| Compound | Space group | Method | Harmonic heat capacity at 298 K by PBEsol [J/(mol K)] |
|---|---|---|---|
| PtCaGe | I4$_1$md | PBEsol, harmonic, at constant volume | 71.4 |